Computed values

Mn14RuCo (P4/mmm) by PBEsol+DMFT -> electronic heat capacity coefficient 92.11 mJ/(mol K²)
B2 RhAl (Pm-3m), -3% biaxial strain in the (110) plane by PBEsol+DMFT -> electronic heat capacity coefficient 1.236 mJ/(mol K²)